Computed values

crystal & symmetry & case & method & electronic specific-heat coefficient γ [mJ/(mol K²)] \\
\hline
Ta2Cr & I4/mmm & - & PBEsol+DMFT & 9.768 \\
orthorhombic Nb$_3$Ag$_2$ & Fmmm & - & PBEsol+DMFT & 9.605 \\
rhombohedral Hf$_2$VSe$_6$ & R$\bar{3}$ & - & PBEsol+DMFT & 53.217 \\
NiPd2 & C2/m & at 16 GPa & PBEsol+DMFT & 35.40 \\
orthorhombic WTi$_2$IrO$_8$ & Cmm2 & at 10 GPa & PBEsol+DMFT & 7.18 \\
orthorhombic Ba$_2$Mg$_4$CoPt & Amm2 & superlattice, 1/1 stacking & PBEsol+DMFT & 17.968 \\
cubic Laves phase TiCr$_2$ & - & +1.2% [111] uniaxial strain & PBEsol+DMFT & 4.497 \\
rhombohedral CoPtNiAl & R3m & (11$\bar{2}$0) surface plane, thickness t = 4.0 Å & PBEsol+DMFT & 78.16 \\
cubic Hf$_2$Ru$_6$C & Fm$\bar{3}$m & - & PBEsol+DMFT & 17.703 \\
tetragonal ZrNi$_2$Al$_5$ & I4/mmm & (100) surface plane, thickness t = 4.0 Å & PBEsol+DMFT & 20.000 \\
cubic CoPt$_3$ & Pm$\bar{3}$m & biaxial ε$_∥$ = -1%, (110) plane & PBEsol+DMFT & 69.24 \\
LaY2Co4Ga2 & C2/m & - & PBEsol+DMFT & 37.224 \\